Calculated properties

Q: What does HSE give for CdAgLaAs2 (P3m1)?
A: The calculated energy band gap is 1.04 eV.